Simulation summary

When Mg4RhBi (C2/c) is calculated with DFT-r2SCAN, the hull distance is 66 meV atom⁻¹, the atomisation energy per atom is 2.72 eV atom⁻¹, the D(E_F) is 0.30 per eV per atom, the unrenormalized Sommerfeld coefficient γ_0 is 4.20 mJ/(mol K²), the volumetric mass density is 4.62 g/cm3 and the formation energy with SOC is -0.281 eV atom⁻¹.

When intermetallic Ti2Cu3Al3 (#47) is calculated with DFT-r2SCAN, the hull distance is 99 meV atom⁻¹, the atomisation energy per atom is 4.25 eV atom⁻¹, the D(E_F) is 0.65 per eV per atom, the unrenormalized Sommerfeld coefficient γ_0 is 12.24 mJ/(mol K²) and the volumetric mass density is 5.40 g/cm3.

We ran DFT-r2SCAN on eta-carbide Ti3NiAl2C and found that its hull distance is 0.0 meV atom⁻¹, its atomisation energy per atom is 5.53 eV atom⁻¹, its D(E_F) is 0.81 per eV per atom, its unrenormalized Sommerfeld coefficient γ_0 is 13.37 mJ/(mol K²) and its volumetric mass density is 4.80 g/cm3.

When Zr2RhPt (Amm2) is calculated with DFT-r2SCAN, the hull distance is 11 meV atom⁻¹, the atomisation energy per atom is 6.65 eV atom⁻¹, the D(E_F) is 0.73 per eV per atom, the unrenormalized Sommerfeld coefficient γ_0 is 6.88 mJ/(mol K²), the volumetric mass density is 10.7 g/cm3 and the formation energy with SOC is -1.025 eV atom⁻¹.

We ran DFT-r2SCAN on intermetallic YPd2Ag3 (#191) and found that its hull distance is 130 meV atom⁻¹, its atomisation energy per atom is 3.84 eV atom⁻¹, its D(E_F) is 0.36 per eV per atom, its unrenormalized Sommerfeld coefficient γ_0 is 5.04 mJ/(mol K²) and its volumetric mass density is 9.07 g/cm3.

We ran r2SCAN+rVV10 on intermetallic CaEuAu2Bi2 (#156) and found that its hull distance is 20 meV atom⁻¹, its atomisation energy per atom is 3.68 eV atom⁻¹, its D(E_F) is 0.07 per eV per atom, its unrenormalized Sommerfeld coefficient γ_0 is 1.02 mJ/(mol K²), its volumetric mass density is 10.57 g/cm3 and its formation energy with SOC is -0.768 eV atom⁻¹.

We ran DFT-r2SCAN on intermetallic VWMn4 (#216) and found that its hull distance is 222 meV atom⁻¹, its atomisation energy per atom is 4.12 eV atom⁻¹, its D(E_F) is 0.97 per eV per atom, its unrenormalized Sommerfeld coefficient γ_0 is 13.74 mJ/(mol K²), its volumetric mass density is 9.91 g/cm3 and its formation energy with SOC is 0.145 eV atom⁻¹.

We ran DFT-r2SCAN on Sc3NiAl3Sn2 (P-62m) and found that its hull distance is 35 meV atom⁻¹, its atomisation energy per atom is 4.40 eV atom⁻¹, its D(E_F) is 0.59 per eV per atom, its unrenormalized Sommerfeld coefficient γ_0 is 12.51 mJ/(mol K²), its volumetric mass density is 4.96 g/cm3 and its formation energy with SOC is -0.618 eV atom⁻¹.

When TlAl2Br8 (thallium aluminum bromide) (#12) is calculated with r2SCAN+rVV10, the hull distance is 55 meV atom⁻¹, the atomisation energy per atom is 3.03 eV atom⁻¹, the D(E_F) is 0.38 per eV per atom, the unrenormalized Sommerfeld coefficient γ_0 is 9.7 mJ/(mol K²), the volumetric mass density is 4.10 g/cm3 and the formation energy with SOC is -1.045 eV atom⁻¹.

When Zr2S3 (P21/m) is calculated with DFT-r2SCAN, the hull distance is 53 meV atom⁻¹, the atomisation energy per atom is 5.86 eV atom⁻¹, the D(E_F) is 0.19 per eV per atom, the unrenormalized Sommerfeld coefficient γ_0 is 2.25 mJ/(mol K²) and the volumetric mass density is 4.35 g/cm3. When Zr2S3 (cubic) is measured, the density is 4.29 g/cm³ (theoretical density).

We ran DFT-r2SCAN on TiAs2 (titanium arsenide) (#140) and found that its hull distance is 51 meV atom⁻¹, its atomisation energy per atom is 4.13 eV atom⁻¹, its D(E_F) is 0.21 per eV per atom, its unrenormalized Sommerfeld coefficient γ_0 is 1.53 mJ/(mol K²) and its volumetric mass density is 6.29 g/cm3.

When intermetallic Mg2Ir3Sn (#166) is calculated with DFT-r2SCAN, the hull distance is 235 meV atom⁻¹, the atomisation energy per atom is 4.87 eV atom⁻¹, the D(E_F) is 0.61 per eV per atom, the unrenormalized Sommerfeld coefficient γ_0 is 8.64 mJ/(mol K²), the volumetric mass density is 11.73 g/cm3 and the formation energy with SOC is -0.197 eV atom⁻¹.

When TlCoPaS3 (thallium cobalt protactinium sulfide) (#63) is calculated with DFT-r2SCAN, the hull distance is 1 meV atom⁻¹, the atomisation energy per atom is 4.87 eV atom⁻¹, the D(E_F) is 0.24 per eV per atom, the unrenormalized Sommerfeld coefficient γ_0 is 3.42 mJ/(mol K²), the volumetric mass density is 6.98 g/cm3 and the formation energy with SOC is -1.170 eV atom⁻¹.

When B2 La3 N3 Pt2 (#139) is calculated with DFT-r2SCAN, the hull distance is 94 meV atom⁻¹, the atomisation energy per atom is 6.31 eV atom⁻¹, the D(E_F) is 0.22 per eV per atom, the unrenormalized Sommerfeld coefficient γ_0 is 5.2 mJ/(mol K²), the volumetric mass density is 9.44 g/cm3 and the formation energy with SOC is -1.313 eV atom⁻¹.

When intermetallic PtCuGa2 (#2) is calculated with DFT-r2SCAN, the hull distance is 112 meV atom⁻¹, the atomisation energy per atom is 4.17 eV atom⁻¹, the D(E_F) is 0.28 per eV per atom, the unrenormalized Sommerfeld coefficient γ_0 is 2.60 mJ/(mol K²), the volumetric mass density is 10.73 g/cm3 and the formation energy with SOC is -0.347 eV atom⁻¹.

We ran DFT-r2SCAN on Cu1 Mg1 Pt2 Ti2 Zn2 (#115) and found that its hull distance is 71 meV atom⁻¹, its atomisation energy per atom is 4.22 eV atom⁻¹, its D(E_F) is 0.54 per eV per atom, its unrenormalized Sommerfeld coefficient γ_0 is 10.24 mJ/(mol K²), its volumetric mass density is 9.96 g/cm3 and its formation energy with SOC is -0.558 eV atom⁻¹.

When intermetallic Y8FeAg2 (#12) is calculated with DFT-r2SCAN, the hull distance is 70 meV atom⁻¹, the atomisation energy per atom is 4.00 eV atom⁻¹, the D(E_F) is 0.69 per eV per atom, the unrenormalized Sommerfeld coefficient γ_0 is 17.8 mJ/(mol K²) and the volumetric mass density is 5.39 g/cm3.

We ran r2SCAN+rVV10 on La6SnS5 (C2/m) and found that its hull distance is 31 meV atom⁻¹, its atomisation energy per atom is 5.87 eV atom⁻¹, its D(E_F) is 0.43 per eV per atom, its unrenormalized Sommerfeld coefficient γ_0 is 12.2 mJ/(mol K²), its volumetric mass density is 5.71 g/cm3 and its formation energy with SOC is -2.182 eV atom⁻¹.

We ran DFT-r2SCAN on intermetallic La3Rh2Au4 (#12) and found that its hull distance is 94 meV atom⁻¹, its atomisation energy per atom is 4.78 eV atom⁻¹, its D(E_F) is 0.47 per eV per atom, its unrenormalized Sommerfeld coefficient γ_0 is 9.99 mJ/(mol K²), its volumetric mass density is 11.2 g/cm3 and its formation energy with SOC is -0.745 eV atom⁻¹.

We ran DFT-r2SCAN on intermetallic NiAu6Zn (#123) and found that its hull distance is 64 meV atom⁻¹, its atomisation energy per atom is 3.34 eV atom⁻¹, its D(E_F) is 0.39 per eV per atom, its unrenormalized Sommerfeld coefficient γ_0 is 7.44 mJ/(mol K²) and its volumetric mass density is 16.71 g/cm3.

When intermetallic Ag3Au2Ga (#25) is calculated with DFT-r2SCAN, the hull distance is 108 meV atom⁻¹, the atomisation energy per atom is 3.05 eV atom⁻¹, the D(E_F) is 0.25 per eV per atom, the unrenormalized Sommerfeld coefficient γ_0 is 3.54 mJ/(mol K²), the volumetric mass density is 12.62 g/cm3 and the formation energy with SOC is -0.006 eV atom⁻¹.

We ran DFT-r2SCAN on ScW2 (P63/mmc) and found that its hull distance is 102 meV atom⁻¹, its atomisation energy per atom is 6.55 eV atom⁻¹, its D(E_F) is 1.12 per eV per atom, its unrenormalized Sommerfeld coefficient γ_0 is 7.92 mJ/(mol K²), its volumetric mass density is 12.41 g/cm3 and its formation energy with SOC is 0.115 eV atom⁻¹.

We ran DFT-r2SCAN on La3Fe2N6 (I4/mmm) and found that its hull distance is 109 meV atom⁻¹, its atomisation energy per atom is 5.45 eV atom⁻¹, its D(E_F) is 0.25 per eV per atom, its unrenormalized Sommerfeld coefficient γ_0 is 6.5 mJ/(mol K²) and its volumetric mass density is 6.87 g/cm3.

We ran DFT-r2SCAN on Mn4Fe3Al (Immm) and found that its hull distance is 42 meV atom⁻¹, its atomisation energy per atom is 3.87 eV atom⁻¹, its D(E_F) is 0.53 per eV per atom, its unrenormalized Sommerfeld coefficient γ_0 is 10.00 mJ/(mol K²) and its volumetric mass density is 6.75 g/cm3.